First-principles data

Within r2SCAN with HSE06 band edges, CdS(000-1) covered by Mo (remark: this method failed a lab check: a barrier's change between two contacts on one III–V crystal; this method failed a lab check: a barrier's change between two nitrides or other such compounds on Si or Ge) is found to have an n-SBH of 0.621 eV and a p-SBH of 1.54 eV.
Pm-3m NbO(100) on P63/mmc BN(0001) was studied in r2SCAN+rVV10 with HSE06 band edges (remark: this method failed a lab check: a barrier's change between two metals on one substrate), where its n-SBH equals 2.10 eV and its p-SBH equals 3.41 eV.
Within r2SCAN with HSE06 band edges, LaSn3 on InAs(001) (remark: this method failed its lab check) is found to have an n-SBH of -0.83 eV and a p-SBH of 1.08 eV.
InGaP2(110) covered by ScNi2Ga was studied in r2SCAN with HSE06 band edges (remark: this method failed its lab check), where its n-SBH equals 0.88 eV and its p-SBH equals 0.86 eV.
Within r2SCAN+rVV10 with HSE06 band edges, 1L-SnSe on a Mo(100) electrode (remark: the sheet didn't stay whole; this method failed a lab check: a barrier's change between two contacts, against spectra) is found to have an n-SBH of 0.554 eV and a p-SBH of 0.991 eV.
the Hf(10-10) [P63/mmc]/BN(0001) [P63/mmc] contact was studied in r2SCAN+rVV10 with HSE06 band edges (remark: this method failed a lab check: a barrier's change between two metals on one substrate), where its n-SBH equals 1.98 eV and its p-SBH equals 3.54 eV.
4H-SiC covered by a-Ga0.6Ti0.4O1.7 was studied in r2SCAN with hybrid band edges (remark: a learned potential made the glass; this method failed a lab check: barrier for electrons), where its ΔE_c (insulator relative to the semiconductor) equals -0.153 eV.
monolayer SnO on NiAl(110) was studied in r2SCAN+rVV10 with HSE06 band edges (remark: this method failed a lab check: a barrier's change between two contacts, against spectra), where its n-SBH equals 1.26 eV and its p-SBH equals 2.72 eV.
Ba(110) on a Sc2O3(110) substrate was studied in r2SCAN+rVV10 with HSE06 band edges, where its n-SBH equals 1.03 eV.
Ni2In3 on InAs(110) was studied in r2SCAN with HSE06 band edges (remark: this method failed its lab check), where its n-SBH equals -0.37 eV and its p-SBH equals 0.62 eV.
the Bi2Ir2O7(110) [Fd-3m]/InAs(110) [F-43m] contact was studied in r2SCAN+rVV10 with HSE06 band edges (remark: this method failed a lab check: a barrier's change between two metals on one substrate), where its n-SBH equals -0.457 eV and its p-SBH equals 0.748 eV.
Within r2SCAN+rVV10 with HSE06 band edges, the Co2MnGe(110) [Fm-3m]/GaAs(110) [F-43m] contact (remark: this method failed a lab check: a barrier's change between two metals on one substrate) is found to have an n-SBH of 0.264 eV and a p-SBH of 1.04 eV.
1L-PtTe2 on a VN(100) electrode was studied in r2SCAN+rVV10 with HSE06 band edges (remark: this method failed a lab check: a barrier's change between two contacts, against spectra), where its n-SBH equals 0.518 eV and its p-SBH equals 0.134 eV.
Within r2SCAN with HSE06 band edges, AlGaN2(000-1) covered by VPt3 (remark: this method failed its lab check) is found to have an n-SBH of 2.28 eV and a p-SBH of 1.90 eV.
the Ru5Si3(100) [Pbam]/BaTiSi3O9(11-20) [P-6c2] contact was studied in r2SCAN+rVV10 with HSE06 band edges (remark: this method failed a lab check: a barrier's change between two metals on one substrate), where its n-SBH equals 1.14 eV and its p-SBH equals 3.93 eV.
Within r2SCAN+rVV10 with HSE06 band edges, Cu(111) on a Ta3N5(011) substrate is found to have an n-SBH of 0.11 eV.
Within r2SCAN with hybrid band edges, amorphous Si0.5Ta0.5O1.93N0.21 on 4H-SiC (remark: a learned potential made the glass; this method failed a lab check: barrier for electrons) is found to have a ΔE_c (insulator relative to the semiconductor) of 0.927 eV.
Within r2SCAN+rVV10 with HSE06 band edges, monolayer Sb2Te3 on Mo(111) (remark: this method failed a lab check: a barrier's change between two contacts, against spectra) is found to have an n-SBH of -0.556 eV and a p-SBH of 1.29 eV.
Sn(100) on MgAl2O4(001) (spinel structure) was studied in r2SCAN+rVV10 with HSE06 band edges, where its n-SBH equals 3.40 eV.
Within r2SCAN+rVV10 with HSE06 band edges, Pnma Co2Si(101) on P-6m2 InSe(0001) (remark: this method failed a lab check: a barrier's change between two metals on one substrate) is found to have an n-SBH of 0.52 eV and a p-SBH of 0.58 eV.
Within r2SCAN with HSE06 band edges, Si(110) covered by Ti is found to have an n-SBH of 0.20 eV and a p-SBH of 0.91 eV. As measured, Ti on Si has a Schottky barrier for electrons of 0.5 eV (n-type) and a Schottky barrier for holes of 0.61 eV (300 K).
Within r2SCAN with hybrid band edges, after melting in r2SCAN, Si covered by a-Al0.6Si0.4O1.7 (remark: this method failed its lab check) is found to have a ΔE_c (insulator relative to the semiconductor) of 2.005 eV and a ΔE_v (hole barrier) of 5.02 eV.
4H-SiC covered by a-Nb2Sr2O7 was studied in r2SCAN with hybrid band edges (remark: a learned potential made the glass; this method failed a lab check: barrier for electrons), where its ΔE_c (insulator relative to the semiconductor) equals -0.197 eV.
Within r2SCAN+rVV10 with HSE06 band edges, Tl(0001) on an YPO4(100) substrate is found to have an n-SBH of 3.04 eV.